Computed values

CaMgTe2 [P4/mmm] was studied in PBEsol, where its unit cell volume equals 115.0 Å³, its number of formula units Z equals 1 and its volume per atom equals 28.75 Å³. Within r2SCAN+rVV10, Bi4In2S9 [P-3c1] is found to have a conventional cell volume of 764.4 Å³ and a number of atoms in the cell of 30. PbFBr [P4/nmm] was studied in PBEsol, where its volume of the conventional unit cell equals 129.6 Å³, its number of formula units Z equals 2 and its volume per atom equals 21.59 Å³. Cd2HfSnO6 [R3] was studied in WC, where its unit-cell volume (hexagonal axes) equals 392.1 Å³, its number of formula units Z equals 3 and its volume per atom equals 13.07 Å³.